Computed values

AlGaN2(010) (Pmc2_1) [wurtzite (10-10)] covered by TaC(100) (Fm-3m)
functional: r2SCAN+rVV10 with HSE06 band edges
remark: this method failed a lab check: a barrier's change between two metals on one substrate
electron injection barrier: 2.00 eV
hole injection barrier: 2.39 eV

orthorhombic Ba2Pt3Ge5 [Ibam]
functional: r2SCAN, harmonic
lowest Γ-point optical phonon frequency (r2SCAN, negative if imaginary): 10 1/cm
highest zone-centre mode frequency from r²SCAN, neglecting LO–TO splitting: 209 1/cm
lowest r2SCAN phonon frequency at zone-boundary points q = G/2 (negative if imaginary): -19 1/cm
frequency of the leading phonon instability in r²SCAN (negative, 0 if no mode is unstable): -19 1/cm
highest lattice vibrational frequency from the r2SCAN meta-GGA: 209 1/cm

rhombohedral Al2AsSb [R3m]
functional: MACE-MPA-0 (machine-learned potential)
minimum optical phonon frequency ω_min at the Γ point (imaginary modes negative): 60.50 1/cm

rhombohedral RhBO3 [R-3c], electrons in the conduction band
functional: HSE06 with spin–orbit coupling
thermopower at 900 K for a doping level of 1e+18 cm⁻³: -835 uV/K
thermopower at 900 K for a doping level of 1e+19 cm⁻³: -636 uV/K
thermopower at 900 K for a doping level of 1e+20 cm⁻³: -439 uV/K
thermopower at 900 K for a doping level of 1e+21 cm⁻³: -245 uV/K

orthorhombic CuAlTeS [I2_12_12_1]
functional: HSE06 with spin–orbit coupling
intrinsic a-axis conductivity per unit relaxation time (σa/τ) at T = 900 K: 0.00020 ×10¹⁸ per Ω m s
ratio of b-axis electrical conductivity to relaxation time at 900 K without doping: 0.00019 ×10¹⁸ per Ω m s
ratio of c-axis electrical conductivity to relaxation time at 900 K without doping: 0.00016 ×10¹⁸ per Ω m s

orthorhombic KBaAsO4 [Pnma]
functional: HSE06 hybrid DFT
calculated smallest direct gap: 6.03 eV
calculated band-gap energy (incl. SOC): 6.03 eV

orthorhombic MgZnMnO4 [Imma], calculated at 300 K
functional: r2SCAN+U
median phonon mean free path for heat conduction: 100 nm
median phonon group velocity (heat-carrying modes): 4.0 km/s
κ-weighted median phonon relaxation time: 21 ps

Ni5Ag7Zn2Al2Ge2 [P4/mmm]
functional: r2SCAN meta-GGA
bulk modulus B0: 129 GPa

1T-HfS2 [P-3m1]
functional: rev-vdW-DF2
sliding energy barrier: 2.61 meV/Å²
interlayer slip barrier (harder-to-shear interface if there are two): 2.61 meV/Å²

orthorhombic Nb14WPd [Cmmm]
functional: r2SCAN meta-GGA
electric field gradient (EFG) Vzz at tungsten nuclei: 28.6 ×10²¹ V/m²
W-site field-gradient asymmetry parameter: 0.16
electric field gradient (EFG) Vzz at palladium nuclei: -2.86 ×10²¹ V/m²
Pd-site field-gradient asymmetry parameter: 0.72
abs(CQ) for Pd: 45.7 MHz
position of the highest-frequency peak in the palladium NQR spectrum: 12.7 MHz

Cu2GeTe3 [Imm2], Cd substituting for Cu, 25% Cd
functional: DFT (PBEsol)
DOS near EF (about ±0.4 eV): 0.216 states/eV per atom

amorphous IGZO (Zn:Ga:In = 79:12:9)
functional: r2SCAN with HSE06's shift
remark: a learned potential made the glass
index of refraction at 633 nm: 2.057

TiNi2Zn [P4/mmm]
functional: r2SCAN meta-GGA
R(450 nm): 47 %
R(550 nm): 48 %
R(633 nm): 48 %
R(650 nm): 49 %

tetragonal SrCrCuAs2 [I-4m2]
functional: r2SCAN meta-GGA
electric field gradient (EFG) Vzz at strontium nuclei: -0.40 ×10²¹ V/m²
Sr-site field-gradient asymmetry parameter: 0.00
abs(CQ) for Sr: 2.95 MHz
position of the highest-frequency peak in the strontium NQR spectrum: 0.492 MHz
electric field gradient (EFG) Vzz at chromium nuclei: 1.97 ×10²¹ V/m²
Cr-site field-gradient asymmetry parameter: 0.00

CaRhSb [Pnma]
functional: r2SCAN meta-GGA
rhodium 4d occupation number per atom: 8.7
mean energy of the filled rhodium 4d states measured from the Fermi level: -2.18 eV
antimony 5s occupation number per atom: 1.6
mean energy of the filled antimony 5s states measured from the Fermi level: -9.92 eV
antimony 5p occupation number per atom: 3.9
mean energy of the filled antimony 5p states measured from the Fermi level: -3.32 eV

trigonal Mo2Ru [P-3m1]
functional: HSE12
average volume per atom: 15 Å3/atom